At the LAK level, TiPdNiGa (F$\bar{4}$3m, no. 216) shows a unit cell volume (Z = 4) of 231.0 Å³.